First-principles data

[optB86b-vdW] MgSn2 (space group C2/m, monoclinic): density of states N(E) averaged over approximately EF ± 0.2 eV = 0.531 states/eV per atom, ⟨vF⟩ = 10.36 10⁵ m/s
[WC] Ta5NbSi4 (space group P4/m, tetragonal): density of states N(E) averaged over approximately EF ± 0.2 eV = 0.599 states/eV per atom
[DFT-LDA] Ti5GeSb2(1 0 1) surface (space group I4/mcm, tetragonal), 4.6 Å thin film: density of states N(E) averaged over approximately EF ± 0.2 eV = 1.356 states/eV per atom
[DFT-LDA] SrAgPdSi2 (space group I-4m2, tetragonal): density of states N(E) averaged over approximately EF ± 0.2 eV = 0.429 states/eV per atom
[DFT-LDA] V2Sn(1 0 1) surface (space group I4/mmm, tetragonal), 9.1 Å thin film: density of states N(E) averaged over approximately EF ± 0.2 eV = 1.239 states/eV per atom, largest single-site spin moment (m_max) = 0.000 μ_B
[HSE03] Y4CNS2 (space group P2/m, monoclinic), +1.6% (001) biaxial strain: density of states N(E) averaged over approximately EF ± 0.2 eV = 0.202 states/eV per atom, ΔE vs. the undeformed cell = 7.038 meV/atom, average in-plane stress (tensile positive) = 3.851 GPa
[DFT-LDA] ZrTaN2 (space group P-3m1, trigonal): density of states N(E) averaged over approximately EF ± 0.2 eV = 0.395 states/eV per atom, ⟨vF⟩ = 5.076 10⁵ m/s
[HSE06 hybrid DFT] Ti2WP2 (space group P4/mbm, tetragonal): density of states N(E) averaged over approximately EF ± 0.2 eV = 0.372 states/eV per atom, Voigt–Reuss–Hill shear modulus = 120.6 GPa, Hill Young's modulus EH = 301.7 GPa, stiffness matrix element C11 = 367.6 GPa, stiffness matrix element C12 = 105.6 GPa, stiffness matrix element C13 = 139.0 GPa
[HSE06 hybrid DFT] SrNiSi2(10-10) surface (space group R-3m, rhombohedral), 6.7 Å thin film (remark: doubtful): density of states N(E) averaged over approximately EF ± 0.2 eV = 0.406 states/eV per atom
[WC] CaLuS2 (space group P4/mmm), on the lattice of CaLaS2: density of states N(E) averaged over approximately EF ± 0.2 eV = 0.360 states/eV per atom, ⟨vF⟩ = 6.716 10⁵ m/s
[HSEsol+SOC] TaWMo2P4 (space group Amm2, orthorhombic): density of states N(E) averaged over approximately EF ± 0.2 eV = 0.263 states/eV per atom
[r2SCAN meta-GGA] LaYRuPd(1 1 0) surface (space group F-43m, cubic), 4.9 Å thin film: density of states N(E) averaged over approximately EF ± 0.2 eV = 0.561 states/eV per atom
[optB88-vdW] TiWSi (space group I4mm, tetragonal): density of states N(E) averaged over approximately EF ± 0.2 eV = 0.499 states/eV per atom, ⟨vF⟩ = 3.445 10⁵ m/s
[DFT-LDA] Ti3Sn (space group P6_3/mmc, hexagonal), constrained to the Hf3Sn lattice: density of states N(E) averaged over approximately EF ± 0.2 eV = 1.474 states/eV per atom
[PBEsol+SOC] GdMn2Si2 (space group I4/mmm), (100) surface, 3.9 Å film: density of states N(E) averaged over approximately EF ± 0.2 eV = 0.909 states/eV per atom, largest single-site spin moment (m_max) = 6.687 μ_B, maximum absolute site-resolved orbital moment m_orb = 0.092 μ_B
[r2SCAN+SOC] PtAu3(1 1 0) surface (space group Pmmm, orthorhombic), 9.3 Å thin film: density of states N(E) averaged over approximately EF ± 0.2 eV = 0.412 states/eV per atom
[r2SCAN+D3(BJ)] Mo2ReS4Se2 (space group Cm, monoclinic), 2 GPa: density of states N(E) averaged over approximately EF ± 0.2 eV = 0.545 states/eV per atom
[r2SCAN meta-GGA] NiAu2In, (100)-cut slab, ~8 Å slab cut parallel to {110} of the tetragonal parent structure, with Sn occupying the outermost In sites (remark: doubtful): density of states N(E) averaged over approximately EF ± 0.2 eV = 0.449 states/eV per atom
[r2SCAN meta-GGA] Hg4Ag3 (space group I4/mmm, tetragonal): density of states N(E) averaged over approximately EF ± 0.2 eV = 0.297 states/eV per atom
[HSE06 hybrid DFT] δ-TiN, +1.2% (111) biaxial strain: density of states N(E) averaged over approximately EF ± 0.2 eV = 0.328 states/eV per atom, ⟨vF⟩ = 9.035 10⁵ m/s, ΔE vs. the undeformed cell = 5.331 meV/atom, average in-plane stress (tensile positive) = 7.360 GPa
[SOGGA] Y3Zn2Ga (space group P-3m1), (10-10) surface, 8.6 Å film: density of states N(E) averaged over approximately EF ± 0.2 eV = 1.077 states/eV per atom
[WC+SOC] Ba4MgAl (space group P4/mmm, tetragonal): density of states N(E) averaged over approximately EF ± 0.2 eV = 0.857 states/eV per atom
[HSE12] RhPt (space group P4/nmm, tetragonal): density of states N(E) averaged over approximately EF ± 0.2 eV = 0.829 states/eV per atom, ⟨vF⟩ = 5.698 10⁵ m/s
[HISS] Hf5Ru4In (space group P4/mmm, tetragonal): density of states N(E) averaged over approximately EF ± 0.2 eV = 0.317 states/eV per atom